Computed values

HISS run on PtAl4 in R-3m finished: volume = 15.7 Å³ per atom
CHGNet 0.3.0 (machine-learned potential) run on Zr4Ir2Co in R-3m, P = 4 GPa finished: volume = 19.1 Å³ per atom
r2SCAN+rVV10 run on KPb2InBr6 in R3 finished: volume = 37.1 Å³ per atom
HSE run on NaLaTc2O6 in Pmn21 finished: volume = 11.8 Å³ per atom
r²SCAN run on Ba3Pd2Ag in R-3c finished: volume = 32.9 Å³ per atom
r2SCAN+rVV10 run on PbEuI4 in P2/m finished: volume = 43.0 Å³ per atom
GGA-PBEsol run on MnFe3Ni12 in P4/mmm finished: volume = 10.7 Å³ per atom
PET-OMat-S (machine-learned potential) run on ScZr3Cu4 in P4/mmm finished: volume = 17.4 Å³ per atom
GGA-PBEsol run on OsPt6Ni in P4/mmm finished: volume = 14.3 Å³ per atom
PET-OMat-S (machine-learned potential) run on NiAuSn4 in P4/mmm finished: volume = 23.5 Å³ per atom
SevenNet-0+D3(BJ) (machine-learned potential) run on BaMgB2O5 in C2, +0.5% biaxial strain in the (100) plane finished: volume = 13.3 Å³ per atom
r²SCAN run on Sc2SnO2 in I4/mmm finished: volume = 17.1 Å³ per atom
r2SCAN+rVV10 run on RbAuCl2 in P63/mmc finished: volume = 41.2 Å³ per atom
r²SCAN run on AgAu2Sn3 in Pnma finished: volume = 22.4 Å³ per atom
r²SCAN run on BaPdF4 in I4/mcm finished: volume = 17.3 Å³ per atom
r²SCAN run on Na2LaSmS4 in P2/m finished: volume = 24.6 Å³ per atom